DFT results

LuSc(BO3)2 in R-3
functional: r2SCAN
zz component of the O electric-field-gradient tensor in its principal axis system: -5.68 ×10²¹ V/m²
asymmetry parameter of the electric field gradient at O: 0.90
magnitude of e²qQ/h at the O site: 3.52 MHz
highest NQR transition frequency for O: 0.945 MHz

trigonal NiMn2O8 in P-3
functional: r²SCAN+U+rVV10
elastic stiffness C11: 65.2 GPa
elastic stiffness C12: -2.9 GPa
elastic stiffness C13: 17.7 GPa
elastic stiffness C33: 39.5 GPa
elastic stiffness C44: 22.6 GPa
elastic stiffness C14: -8.8 GPa

monoclinic KCa2Ta3O10 in P2_1
functional: r2SCAN
ΔEf: -3.18 eV per atom

monoclinic AgZnGaS3 in Cm
functional: PBEsol
ΔEf: -0.61 eV per atom